DFT results

r²SCAN predicts that NiCu3Zn4 (space group P4/mmm) has a spin polarization of the density of states at the Fermi level of 7 %.
r²SCAN gives UNi2K2Se4 (space group P-1) a spin polarization of the density of states at the Fermi level of -100 %.
r²SCAN predicts that MnCo (space group Pm-3m) has a spin polarization of the density of states at the Fermi level of 85 %.
r2SCAN+U gives LiNiRhO<sub>4</sub> (space group Imma) a spin polarization of the density of states at the Fermi level of 100 %.